Compound  Space group  Method  Result
4H-ZnS  P63mc, hexagonal  LDA  conventional cell volume (Z = 4) 151.7 Å³
Ag3Zn2TaO6  C2/m, monoclinic  r2SCAN  conventional cell volume (Z = 2) 312.2 Å³
TlBe2(BO3)F2  R32, rhombohedral  r2SCAN  conventional cell volume (hexagonal axes) 335.6 Å³; number of atoms in the cell 27
Sr2CaSnTe4  P2/m, monoclinic  r2SCAN  conventional cell volume 282.9 Å³; number of atoms in the cell 8
ZrSnS2Se2  Pm, monoclinic  PET-OMAD-S+D3(BJ) (machine-learned potential)  conventional cell volume 133.6 Å³; number of atoms in the cell 6
Li2TaNbO6  R-3, rhombohedral  PBEsol  conventional cell volume (hexagonal axes) 320.8 Å³; number of formula units Z 3
Ta3CN2  P-62m, hexagonal  PBEsol  conventional cell volume (Z = 1) 64.90 Å³
Pb4HgSeTe4  I4/mmm  GFN1-xTB (tight binding)  conventional cell volume 580.8 Å³; number of formula units Z 2
C34H38N4O2  P-1  r2SCAN+rVV10  conventional cell volume (Z = 1) 666.9 Å³
Sc4GeTe4  C2/m, monoclinic  r2SCAN+rVV10  conventional cell volume (18 atoms) 477.5 Å³
CaZrBi2  C2/m  HSE06  conventional cell volume (Z = 2) 238.6 Å³
YAg3O  P4/nmm, tetragonal  r2SCAN  conventional cell volume (Z = 2) 182.3 Å³